- Sc5MnPd4 (P4/mmm): r²SCAN+rVV10 (remark: another spin order may be lower) magnetic moment 3.14 μB per formula unit
- NiAuF6 (P-1): DFT (r2SCAN) total magnetic moment 1.00 μB/formula unit
- MnRu (Pm-3m): DFT (LDA) magnetic moment 2.99 μB/formula unit
- CaMn2Sb2 (P-3m1): DFT-PBEsol (remark: not the ground state) net moment per formula unit 6.02 μB